Computed values

| crystal | method | remark | result |
|---|---|---|---|
| BaSrTi2O6(100) [perovskite (110)]/Bi2SiO5(110) heterojunction | r2SCAN+rVV10 with HSE06 band edges | - | valence-band offset (BaSrTi2O6 minus Bi2SiO5) -0.620 eV |
| hexagonal CuAlO2(10-10)/TiO2(100) (P42/mnm) heterojunction | r2SCAN+rVV10 with HSE06 band edges | - | valence-band offset (CuAlO2 minus TiO2) 1.46 eV; conduction-band offset (CuAlO2 minus TiO2) 1.58 eV |
| Fm-3m NaCl(100) on P-4m2 Si3Ge(112) [diamond structure (110)], fit 4 | r2SCAN+rVV10 with HSE06 band edges | - | valence-band offset (NaCl minus Si3Ge) -3.19 eV; conduction-band offset (NaCl minus Si3Ge) 2.67 eV |
| P42/mnm MgH2(110) on Cmc21 Si2N2O(110) | r2SCAN+rVV10 with HSE06 band edges | - | valence-band offset (MgH2 minus Si2N2O) 0.784 eV; conduction-band offset (MgH2 minus Si2N2O) -0.987 eV |
| AgI(100)/CdTe(100) heterojunction, coincidence cell 2 | r2SCAN+rVV10 with dielectric-dependent hybrid r2SCAN band edges | not checked against measurements | valence-band offset (AgI minus CdTe) -0.16 eV; conduction-band offset (AgI minus CdTe) 1.19 eV |
| FeF2(101)/SiS2(100) heterojunction | r2SCAN+rVV10 with HSE06 band edges | - | valence-band offset (FeF2 minus SiS2) 1.71 eV; conduction-band offset (FeF2 minus SiS2) 1.54 eV |
| I-42d ZnSnP2(110) on F-43m BeTe(110) | r2SCAN+rVV10 | not checked against measurements | valence-band offset (ZnSnP2 minus BeTe) -0.12 eV; conduction-band offset (ZnSnP2 minus BeTe) -0.86 eV |
| Fm-3m SrCl2(111) on P-3m1 HfS2(0001) | r2SCAN+rVV10 with HSE06 band edges | - | valence-band offset (SrCl2 minus HfS2) -1.45 eV; conduction-band offset (SrCl2 minus HfS2) 3.35 eV |
| HgCdTe2(100) [zincblende (110)]/CdAs2O6(10-10) heterojunction | r2SCAN+rVV10 with HSE06 band edges | - | valence-band offset (HgCdTe2 minus CdAs2O6) 3.61 eV; conduction-band offset (HgCdTe2 minus CdAs2O6) -0.175 eV |
| Fm-3m BaF2(110) on Imma Zn2SnO4(010) [spinel (110)], fit 2 | r2SCAN+rVV10 with HSE06 band edges | - | valence-band offset (BaF2 minus Zn2SnO4) -3.00 eV; conduction-band offset (BaF2 minus Zn2SnO4) 3.01 eV |
| SiO2(101) (P41212)/MgTiO3(0001) heterojunction | r2SCAN+rVV10 with HSE06 band edges | - | valence-band offset (SiO2 minus MgTiO3) -3.47 eV; conduction-band offset (SiO2 minus MgTiO3) -1.18 eV |
| ScAlN2(010) [wurtzite (10-10)]/HfGeO4(001) heterojunction | r2SCAN+rVV10 with HSE06 band edges | - | valence-band offset (ScAlN2 minus HfGeO4) 3.10 eV; conduction-band offset (ScAlN2 minus HfGeO4) 1.06 eV |